Simulation summary

[r²SCAN] hexagonal PdCu2Sn2(11-20) surface (P-6m2, hexagonal), 6.6 Å thick film: mean nearest-neighbor separation = 2.604 angstrom, height difference between the highest and lowest nuclei in the film = 5.172 angstrom, minimum nearest-neighbour distance = 2.541 angstrom
[r²SCAN] orthorhombic BaIr2In5(100) surface (Immm, orthorhombic), 6.5 Å thick film: mean nearest-neighbor separation = 2.755 angstrom, height difference between the highest and lowest nuclei in the film = 5.005 angstrom, minimum nearest-neighbour distance = 2.584 angstrom
[r²SCAN] Rb2AgBiBr6 (Fm-3m), +2% uniaxial strain along [111], other dimensions held: mean nearest-neighbor separation = 3.056 angstrom, shortest Ag–neighbor distance in the first coordination shell = 2.818 angstrom, maximum first-shell bond length around silver = 2.818 angstrom
[HSE06] In2PAs (Pmn21), (100) surface, 10.6 Å film: mean nearest-neighbor separation = 2.569 angstrom, height difference between the highest and lowest nuclei in the film = 9.172 angstrom, minimum nearest-neighbour distance = 2.509 angstrom
[r²SCAN] V5WRu4 (P4/mmm), (110) surface, 6.3 Å film: mean nearest-neighbor separation = 2.533 angstrom, height difference between the highest and lowest nuclei in the film = 4.350 angstrom, minimum nearest-neighbour distance = 2.450 angstrom
[r²SCAN] rhombohedral BeZnS2 (R3m, rhombohedral), (0001) biaxial strain, ε_∥ = +1.6%, ε_⊥ = 0: mean nearest-neighbor separation = 2.181 angstrom, shortest Zn–neighbor distance in the first coordination shell = 2.303 angstrom, maximum first-shell bond length around zinc = 2.332 angstrom
[r²SCAN] hexagonal Zr6GaBi2(10-10) surface (P-62m, hexagonal), 19.9 Å thick film: mean nearest-neighbor separation = 2.869 angstrom, height difference between the highest and lowest nuclei in the film = 18.05 angstrom, minimum nearest-neighbour distance = 2.707 angstrom
[HSE06] tetragonal Tl4InBr5(110) surface (I4/m, tetragonal), 14.6 Å thick film: mean nearest-neighbor separation = 3.166 angstrom, height difference between the highest and lowest nuclei in the film = 13.31 angstrom, minimum nearest-neighbour distance = 3.065 angstrom